According to an independent-particle absorption spectrum (r²SCAN, shifted to HSE06's gap), normal spinel SnMg2O4 (gap: HSE06, wavelength: 589, thickness: 500) has a calculated blueshift of the optical absorption onset from the electronic band gap of 0.00 eV, a refractive index at a wavelength of 589 nm of 1.86 and a Δn at 589 nm of 0.000.
At the an independent-particle absorption spectrum (r²SCAN, shifted to G0W0's gap) level, SnGa4Sb2Se (space group I-42m) shows a calculated blueshift of the optical absorption onset from the electronic band gap of 0.18 eV, a Δn at 589 nm of 0.061 and a refractive index at a wavelength of 589 nm of 4.14.
At the an independent-particle absorption spectrum (r²SCAN, shifted to HSE06's gap) level, Mg2AuTaO6 (space group P21/m) (gap: HSE06, wavelength: 589, thickness: 500) shows a calculated blueshift of the optical absorption onset from the electronic band gap of 0.43 eV, a refractive index at a wavelength of 589 nm of 2.31 and a Δn at 589 nm of 0.285.
According to an independent-particle absorption spectrum (r²SCAN, shifted to HSE06's gap), tetragonal Y2Ge2O7 has a calculated blueshift of the optical absorption onset from the electronic band gap of 0.05 eV, a Δn at 589 nm of 0.020 and a refractive index at a wavelength of 589 nm of 1.84. In the lab, it shows a refractive index of 1.84.